Simulation summary

compound & symmetry & functional & remark & result \\
\hline
Hf3PbO & Cmcm & r²SCAN & - & magnetic moment per formula unit 0.00 μB \\
rutile IrO2 & - & vdW-DF-cx & - & total magnetic moment per formula unit 0.00 μB \\
Y2NiZn & Fm-3m & r²SCAN & - & magnetic moment per formula unit 0.00 μB \\
Ba2NbRuO6 & Fm-3m & HSE & - & total magnetic moment 1.0 μB per formula unit \\
MoNi9Ga2 & P4/mmm & r²SCAN & - & total spin moment 0.00 μB per formula unit \\
Rh2WO6 & P42/mnm & r²SCAN+U & - & total magnetic moment 0.00 μB/formula unit \\
Hf2S & Pnnm & r²SCAN & - & total magnetic moment 0.00 μB per formula unit \\
CoAu2In2 & P3m1 & HSE & another spin order may be lower & net moment per formula unit 1.98 μB \\
Ba5RhBr5 & C2/m & r²SCAN+rVV10 & - & net magnetic moment 0.00 μB/formula unit \\
EuPtAgGe2 & I-4m2 & PBEsol+U & not the ground state & total spin moment 7.06 μB per formula unit \\
Ca2FeCuO4 & Cmmm & TPSS & another spin order may be lower & total magnetic moment 3.30 μB per formula unit \\
MnFeTi4O8 & F-43m & GGA-PBEsol & another spin order may be lower & magnetic moment 6.76 μB per formula unit \\